First-principles data

Compound & Symmetry & Functional & Mean plasma frequency [eV] \\
\hline
ScPd & #225 & r²SCAN, from the Fermi surface & 5.46 \\